Computed values

1. cubic Rb2MnFeC6N6 (Fm-3m, No. 225), +0.5% uniaxial strain along [111]: DFT-PBEsol net magnetization 0.06 μ_B/atom
2. orthorhombic BaSrSn2Sb (Imm2, No. 44): r2SCAN+rVV10 enthalpy of formation -0.80 eV atom⁻¹
3. hexagonal LiAuTe (P6_3mc, No. 186): DFT-PBEsol compression modulus 59 GPa
4. monoclinic La2NI2Br (C2/m, No. 12): r2SCAN+rVV10 energy above the ground-state hull 47 meV atom⁻¹, atomisation energy per atom 4.88 eV atom⁻¹, ρ 5.52 g/cc, ΔH_f (incl. SOC) -1.934 eV atom⁻¹